Calculated properties

r²SCAN run on Ta₂B/AlN(0001̄) Schottky contact finished: interface energy = 3.10 J/m²
r²SCAN run on ScIr/diamond(111) Schottky contact finished: interface energy = 2.36 J/m²
r²SCAN run on NiSi2 on Si(001) finished: interface energy = 0.497 J/m²
r²SCAN run on Nb₄N₅/ZnO(0001̄) Schottky contact finished: interface energy = -1.29 J/m²